According to r²SCAN+rVV10, R-3m RbLuS2(0001) on Pm-3m SrTiO3(100) has a work of separation per unit area of 0.501 J/m2, a shortest film–substrate distance of 2.90 Å and a potential step due to the interface dipole of -2.74 eV.